DFT results

TiNbFe4 (P-3m1) / r2SCAN / total spin moment 8.0 μB per formula unit
YCrO4 (I41/amd) / vdW-DF-cx / total spin moment 1.00 μB per formula unit
LaAsO3 (P21/m) / r2SCAN / total spin moment 0.00 μB per formula unit
Heusler MnRu2Si / PBEsol (remark: other calculations of this phase find no net moment) / total spin moment 3.01 μB per formula unit
Ba2MnTeO6 (Fm-3m) / HSEsol (remark: other calculations of this phase find no net moment) / total spin moment 5.0 μB per formula unit
Ca2PN3 (Cmce) / r2SCAN / total spin moment 0.00 μB per formula unit
Ba5CoCr4O14 (P-3m1) / r2SCAN (remark: another spin order may be lower) / total spin moment 9.02 μB per formula unit
Rh3IrBiSb3 (Pm) / r2SCAN / total spin moment 0.00 μB per formula unit